{"compound": "intermetallic LaAg2Al3", "space_group": "P6/mmm", "method": "DFT-r2SCAN", "heat of formation [eV atom⁻¹]": -0.4}
{"compound": "niobium germanide Nb5Ge4", "space_group": "P1", "method": "DFT-r2SCAN", "heat of formation [eV atom⁻¹]": -0.4}
{"compound": "Ba4Au3Ge20", "space_group": "Pm-3n", "method": "DFT-HSE06", "heat of formation [eV atom⁻¹]": -0.3}
{"compound": "intermetallic MgAgSn", "space_group": "F-43m", "method": "r2SCAN+rVV10", "heat of formation [eV atom⁻¹]": -0.2}
{"compound": "mercuric bromoiodide (HgIBr)", "space_group": "Cmc21", "method": "r2SCAN+rVV10", "heat of formation [eV atom⁻¹]": -0.4}
{"compound": "intermetallic Rh4Al21", "space_group": "Cmce", "method": "DFT-r2SCAN", "heat of formation [eV atom⁻¹]": -0.5}
{"compound": "LaY2Cu3", "space_group": "P4/mmm", "method": "DFT-r2SCAN", "heat of formation [eV atom⁻¹]": -0.2}
{"compound": "BaLaON", "space_group": "Pmc21", "method": "DFT-r2SCAN", "heat of formation [eV atom⁻¹]": -2.0}
{"compound": "ruthenium nickel palladium phosphide Ru4Ni3PdP4", "space_group": "P-43m", "method": "DFT-r2SCAN", "heat of formation [eV atom⁻¹]": -0.6}
{"compound": "Ge4O3F9", "space_group": "R3", "method": "r2SCAN+rVV10", "heat of formation [eV atom⁻¹]": -2.2}
{"compound": "intermetallic Tc3Pt", "space_group": "P63/mmc", "method": "DFT-r2SCAN", "heat of formation [eV atom⁻¹]": -0.3}
{"compound": "intermetallic Fe4NiPd3", "space_group": "C2/m", "method": "DFT-r2SCAN", "heat of formation [eV atom⁻¹]": 0.0}
{"compound": "Ta2MoTe2S4", "space_group": "P3m1", "method": "r2SCAN+rVV10", "heat of formation [eV atom⁻¹]": -0.9}
{"compound": "columbite-type nickel(II) niobate", "method": "DFT-r2SCAN", "heat of formation [eV atom⁻¹]": -2.6}
{"compound": "potassium sodium antimonide KNa2Sb", "space_group": "Fm-3m", "method": "DFT-PBEsol", "heat of formation [eV atom⁻¹]": -0.4}
{"compound": "intermetallic Ca2NiIr2", "space_group": "Immm", "method": "DFT-r2SCAN", "heat of formation [eV atom⁻¹]": -0.4}
{"compound": "intermetallic NbZnAl", "space_group": "Amm2", "method": "DFT-r2SCAN", "heat of formation [eV atom⁻¹]": -0.4}
{"compound": "silver vanadium sulfide Ag3VS4", "space_group": "C2/c", "method": "DFT-r2SCAN", "heat of formation [eV atom⁻¹]": -0.4}
{"compound": "BaPd(PO4)2", "space_group": "R-3", "method": "DFT-r2SCAN", "heat of formation [eV atom⁻¹]": -2.2}
{"compound": "strontium gold silicide SrAuSi3", "space_group": "I4mm", "method": "r2SCAN+rVV10", "heat of formation [eV atom⁻¹]": -0.4}
{"compound": "cesium erbium zinc telluride CsErZnTe3", "space_group": "Cmcm", "method": "HSE06+D3", "heat of formation [eV atom⁻¹]": -1.3}
{"compound": "protactinium uranium sulfide PaU2S6", "space_group": "Immm", "method": "DFT-r2SCAN", "heat of formation [eV atom⁻¹]": -1.9}
{"compound": "gallium molybdenum oxide GaMo4O6", "space_group": "P4/mbm", "method": "DFT-r2SCAN", "heat of formation [eV atom⁻¹]": -1.7}
{"compound": "lanthanum niobium oxide La3NbO7", "space_group": "Cmcm", "method": "DFT-HSE06", "heat of formation [eV atom⁻¹]": -3.4}
{"compound": "CsNbS4", "space_group": "C2/c", "method": "r2SCAN+rVV10", "heat of formation [eV atom⁻¹]": -1.1}
{"compound": "TlDySiS4", "space_group": "P21/m", "method": "r2SCAN+rVV10", "heat of formation [eV atom⁻¹]": -1.4}
{"compound": "CaLaGaSi", "space_group": "Amm2", "method": "DFT-PBEsol", "heat of formation [eV atom⁻¹]": -0.6}
{"compound": "Ba8LaYO10", "space_group": "P4", "method": "DFT-PBEsol", "heat of formation [eV atom⁻¹]": -2.7}
{"compound": "Hg4BrCl5I2", "space_group": "Fmm2", "method": "rVV10", "heat of formation [eV atom⁻¹]": -0.7}
{"compound": "Co3OF5", "space_group": "P-1", "method": "r2SCAN+U", "heat of formation [eV atom⁻¹]": -2.1}
{"compound": "C12H4I4O2S4", "space_group": "P-1", "method": "rVV10", "heat of formation [eV atom⁻¹]": 0.0}
{"compound": "intermetallic Ti3PdAu", "space_group": "I4mm", "method": "DFT-r2SCAN", "heat of formation [eV atom⁻¹]": -0.4}